Computed values

Crystal	Space group	Theory	Result
CsCaPSe4	P21/m	r2SCAN+rVV10	unit-cell volume (Z = 2) 423.9 Å³; volume per atom 30.28 Å³
beta1-PdZn	-	DFT (r2SCAN)	unit-cell volume (Z = 1) 27.84 Å³
F18 Pb2 Sr1 Zr3	Immm	SevenNet-0+D3(BJ) (machine-learned potential)	unit-cell volume (48 atoms) 1071 Å³
cubic SrF2	Fm-3m	rev-vdW-DF2	unit-cell volume 197.8 Å³; number of formula units Z 4